First-principles data

At the HSE06+BSE level, Mg2O6SbY (R3) (sheared by +1.2% between the [0001] and [1-100] axes) shows an Eb^exc of the direct-exciton ground state of 0.741 eV, a spectral position of the lowest-energy bright exciton of 4.989 eV and a RI at 589 nm (incl. excitons) of 1.961.

At the HSE06+BSE level, F6HgLi2Mg (R3) (uniaxial [0001] strain of +3%) shows an Eb^exc of the direct-exciton ground state of 1.464 eV, a spectral position of the lowest-energy bright exciton of 3.635 eV and a RI at 589 nm (incl. excitons) of 1.633.

At the HSE06+BSE level, Ag2CdCsF5 (Immm) shows an Eb^exc of the direct-exciton ground state of 1.042 eV.

At the HSE06+BSE level, AgAsLi2S4 (I-42m) shows an Eb^exc of the direct-exciton ground state of 0.591 eV and a spectral position of the lowest-energy bright exciton of 2.603 eV.

According to HSE06+BSE, Li3LuBr6 (R3) (remark: doubtful) has an Eb^exc of the direct-exciton ground state of 1.433 eV, a spectral position of the lowest-energy bright exciton of 4.585 eV and a RI at 589 nm (incl. excitons) of 2.012.

At the G0W0+BSE level, C7H3ClN2O2 (P-1) (at p = 4.5 GPa) shows an Eb^exc of the direct-exciton ground state of 2.372 eV, a spectral position of the lowest-energy bright exciton of 4.154 eV and a RI at 589 nm (incl. excitons) of 1.897.

According to HSE06+BSE, C2Mg (P4_2/mnm) ((001) in-plane biaxial strain of +1.6%, no out-of-plane cell relaxation) has an Eb^exc of the direct-exciton ground state of 0.461 eV, a spectral position of the lowest-energy bright exciton of 3.805 eV, a reflectivity at 589 nm of 12.46 % and a real refractive index (589 nm) of 2.091.

According to HSE06+BSE, F6MnTi (Fm-3m) has an Eb^exc of the direct-exciton ground state of 1.601 eV.

According to G0W0+BSE, F8MgO2TaV (Cm) has an Eb^exc of the direct-exciton ground state of 3.526 eV and a RI at 589 nm (incl. excitons) of 1.484.

According to HSE06+BSE, LuTaO4 (I41/amd) (remark: doubtful) has an Eb^exc of the direct-exciton ground state of 0.926 eV.

At the HSE06+BSE level, Ag3NbSe3Te (R3m) shows an Eb^exc of the direct-exciton ground state of 0.550 eV.

According to HSE06+BSE, YVO4 (Cmcm) has an Eb^exc of the direct-exciton ground state of 1.452 eV, a spectral position of the lowest-energy bright exciton of 3.653 eV and a RI at 589 nm (incl. excitons) of 2.021. In the lab, YVO4 (tetragonal, I41/amd) shows a refractive index of 2.1 (single crystal, average index).

According to HSE06+BSE, AgCdF6La (P-6) (remark: doubtful) has an Eb^exc of the direct-exciton ground state of 1.313 eV and a RI at 589 nm (incl. excitons) of 1.656.

At the HSE06+BSE level, double perovskite O6Sr2TaY (at p = 8 GPa) shows an Eb^exc of the direct-exciton ground state of 0.938 eV, a spectral position of the lowest-energy bright exciton of 4.927 eV and a RI at 589 nm (incl. excitons) of 2.052.

According to HSE06+BSE, Li2NbO6Ta (Amm2) (ε_biax = +1% in the (001) plane) has an Eb^exc of the direct-exciton ground state of 1.633 eV, a spectral position of the lowest-energy bright exciton of 3.815 eV and a RI at 589 nm (incl. excitons) of 1.959.

At the HSE06+BSE level, CaC4O4 (I41/amd) shows an Eb^exc of the direct-exciton ground state of 2.646 eV, a spectral position of the lowest-energy bright exciton of 4.462 eV and a RI at 589 nm (incl. excitons) of 1.814.

At the HSE06+BSE level, CSe2 (P4_2/mnm) shows an Eb^exc of the direct-exciton ground state of 2.230 eV and a spectral position of the lowest-energy bright exciton of 2.618 eV.

At the HSE06+BSE level, BaYF5 (P4/mmm) shows an Eb^exc of the direct-exciton ground state of 1.205 eV, a spectral position of the lowest-energy bright exciton of 7.635 eV and a RI at 589 nm (incl. excitons) of 1.684.

According to HSE06+BSE, Na2ZnBr4 (Cmmm) (+2% biaxial strain in the (001) plane) has an Eb^exc of the direct-exciton ground state of 0.921 eV, a spectral position of the lowest-energy bright exciton of 3.726 eV and a RI at 589 nm (incl. excitons) of 1.970.

According to HSE06+BSE, YSi2TaO8 (I-4m2) has an Eb^exc of the direct-exciton ground state of 0.833 eV, a spectral position of the lowest-energy bright exciton of 4.417 eV and a RI at 589 nm (incl. excitons) of 2.059.

At the HSE06+BSE level, C2MgN2Se2 (P2_1/c) (at p = 3 GPa) shows an Eb^exc of the direct-exciton ground state of 0.551 eV and a RI at 589 nm (incl. excitons) of 2.296.

At the HSE06+BSE level, Ar (Im-3m) (at 2 GPa) shows an Eb^exc of the direct-exciton ground state of 1.825 eV, a spectral position of the lowest-energy bright exciton of 8.750 eV and a RI at 589 nm (incl. excitons) of 1.501. When Ar (solid, Fm-3m) at ambient pressure is measured, the exciton binding energy is 2.1 eV (Frenkel exciton, gap minus lowest exciton energy) and the refractive index is 1.29 (20 K).

According to G0W0+BSE, N9Sb (R-3) (at p = 1 GPa) has an Eb^exc of the direct-exciton ground state of 1.173 eV, a reflectivity at 589 nm of 10.90 % and a real refractive index (589 nm) of 1.986.

According to HSE06+BSE, Ba3MoO6 (C2/m) (ε_biax = +2% in the (010) plane) has an Eb^exc of the direct-exciton ground state of 1.238 eV and a spectral position of the lowest-energy bright exciton of 2.880 eV.